DFT results

r2SCAN predicts that a small hole polaron in tristrontium tungstate (P2₁/c) has a level position above the VBM of 2.63 eV.